{"formula": "V4SnC2Sb", "sg": "P-6m2", "xc": "r²SCAN", "net moment per formula unit [μB]": 0.12}
{"formula": "AuGeY", "sg": "Imm2", "xc": "r²SCAN", "net moment per formula unit [μB]": 0.00}